First-principles data

When spinel manganese thiochromite is calculated with MACE-MPA-0 (machine-learned potential) (remark: not the ground state), the unit cell volume (56 atoms) is 1080 Å³.